Compound, Space group, Functional, Atomic volume [Å3/atom]
ZnAlAsS, "Pmn2_1, No. 31", r2SCAN meta-GGA, 21.2